DFT results

[DFT (r2SCAN)] Hf2MgO5 (Cmcm): unit cell volume = 423.6 Å³, number of atoms in the cell = 32, volume per atom = 13.24 Å³
[DFT (r2SCAN)] AgF4P (P4/mmm): unit cell volume = 74.73 Å³, number of atoms in the cell = 6
[DFT (r2SCAN)] Cu3Sn (Cmcm): unit cell volume = 897.9 Å³, number of atoms in the cell = 64
[DFT (r2SCAN)] Sr6PtZn2 (P21/c): unit cell volume = 712.8 Å³, number of atoms in the cell = 18
[DFT-PBEsol] CsF6MnV (P-31m): unit cell volume (Z = 2) = 327.0 Å³
[DFT (r2SCAN)] C2SiTi (P-4m2): unit cell volume (Z = 2) = 93.73 Å³
[DFT (r2SCAN)] BiK2Na (P63/mmc): unit cell volume (Z = 2) = 316.5 Å³
[MACE-MPA-0+D3(BJ) (machine-learned potential)] GeBr4 (germanium tetrabromide) (P21/c): unit cell volume = 711.8 Å³, number of atoms in the cell = 20
[hybrid DFT (HSE06)] B2O3PbS3Zr (P1): unit cell volume (Z = 1) = 179.0 Å³
[WC] AlH3Rb3Sb3Sc2 (R3): unit cell volume (hexagonal axes) = 1038 Å³, number of atoms in the cell = 36
[r2SCAN+rVV10] BiLi (P4/mmm): unit cell volume = 47.02 Å³, number of atoms in the cell = 2
[DFT-PBEsol] InN (indium nitride): unit cell volume (4 atoms) = 61.99 Å³
[PET-OMAD-S (machine-learned potential)] PdSe (palladium(II) selenide) (P42/m): unit cell volume (16 atoms) = 311.2 Å³
[MACE-MPA-0 (machine-learned potential)] FeGaY (P4/nmm): unit cell volume = 114.7 Å³, number of atoms in the cell = 6
[DFT-PBEsol] BaCuMg (P4/nmm): unit cell volume = 169.6 Å³, number of formula units Z = 2
[DFT-PBEsol] Ca4S5Sr (C2/m): unit cell volume = 463.8 Å³, number of formula units Z = 2
[SevenNet-l3i5 (machine-learned potential)] AgAlCu2 (P3m1): unit cell volume (12 atoms) = 169.0 Å³, volume per atom = 14.09 Å³
[DFT-PBE] hexagonal manganese arsenide: unit cell volume = 63.80 Å³, number of formula units Z = 2
[DFT (r2SCAN)] O6Si2Zr (C222): unit cell volume (18 atoms) = 307.2 Å³, volume per atom = 17.07 Å³
[r2SCAN+rVV10] telluronevskite (Bi3TeSe2) (P-3m1): unit cell volume = 379.7 Å³, number of formula units Z = 2
[optB88-vdW] 1T-silicon ditelluride: unit cell volume = 88.08 Å³, number of formula units Z = 1, volume per atom = 29.36 Å³
[DFT (r2SCAN)] Li2In3 (I4/mmm): unit cell volume (40 atoms) = 838.4 Å³
[DFT (r2SCAN)] CuHg2GaTe4 (I-42m): unit cell volume = 499.6 Å³, number of atoms in the cell = 16
[MACE-MPA-0 (machine-learned potential)] BiCu2Sn (P-3m1): unit cell volume (8 atoms) = 164.7 Å³